Calculated properties

* AlZnCuNi in F4̄3m, #216: DFT-r2SCAN cell volume (Z = 4) 194.2 Å³, volume per atom 12.14 Å³
* CuNi₃Ti₂ in P3̄m1, #164: DFT-r2SCAN cell volume 74.33 Å³, number of atoms in the cell 6
* Al₂ZnW in I4/mmm, #139: DFT-r2SCAN cell volume (8 atoms) 116.7 Å³, volume per atom 14.59 Å³
* CoPtSn4 in R-3m: DFT-r2SCAN cell volume (hexagonal axes, 18 atoms) 376.0 Å³
* GdCrOS2 in C2/m: DFT-r2SCAN cell volume 323.4 Å³, number of atoms in the cell 20, volume per atom 16.17 Å³
* TaHf₃C₄ in I4/mmm, #139: DFT-r2SCAN cell volume 193.3 Å³, number of atoms in the cell 16
* BeK₂Se₂ in Ibam, #72: r2SCAN+rVV10 cell volume (20 atoms) 523.2 Å³
* FeZrSi in P4/nmm, #129: DFT-r2SCAN cell volume 93.78 Å³, number of atoms in the cell 6